| compound | space group | theory | result |
|---|---|---|---|
| Ag3AsS3 | R3c | r2SCAN+rVV10 | volume of the unit cell (hexagonal axes, Z = 6) 877.0 Å³ |
| Ga₂AsSb | #160 | DFT (PBEsol) | volume of the unit cell (hexagonal axes) 614.5 Å³; number of formula units Z 6 |
| Pt₂CuAs | #225 | PET-OMat-S (machine-learned potential) | volume of the unit cell 241.7 Å³; number of atoms in the cell 16 |
| MgZrIrTl | #216 | TM | volume of the unit cell 289.0 Å³; number of atoms in the cell 16 |
| Ta₂W₂S₇Te | #156 | rev-vdW-DF2 | volume of the unit cell 234.2 Å³; number of formula units Z 1 |
| BaAgAuS₂ | #67 | r2SCAN meta-GGA | volume of the unit cell (Z = 4) 467.4 Å³ |
| BiRuF₇ | #2 | r2SCAN+rVV10 | volume of the unit cell 254.5 Å³; number of formula units Z 2; volume per atom 14.14 Å³ |
| Li2Mg4Hf9N14 | C2/m | r2SCAN+rVV10 | volume of the unit cell (58 atoms) 668.2 Å³ |
| PdNi₂Sn | #225 | RPBE | volume of the unit cell 233.7 Å³; number of formula units Z 4 |
| TiB | #62 | BEEF-vdW | volume of the unit cell 84.96 Å³; number of formula units Z 4 |
| Li₃BiO₄ | #13 | r2SCAN meta-GGA | volume of the unit cell (Z = 2) 163.4 Å³; volume per atom 10.21 Å³ |
| Co₃IrCr₃C₇ | #63 | DFT (PBE) | volume of the unit cell (56 atoms) 539.3 Å³ |
| Sr₄SnO₆ | #167 | DFT (PBEsol) | volume of the unit cell (hexagonal axes) 1009 Å³; number of atoms in the cell 66 |
| BaCu₂BSe₄ | #121 | r2SCAN meta-GGA | volume of the unit cell (16 atoms) 345.4 Å³; volume per atom 21.59 Å³ |
| ScGaSnO₅ | #10 | SevenNet-l3i5 (machine-learned potential) | volume of the unit cell 413.9 Å³; number of formula units Z 4 |
| Ru₃Ag | #123 | MACE-MPA-0 (machine-learned potential) | volume of the unit cell 59.25 Å³; number of formula units Z 1 |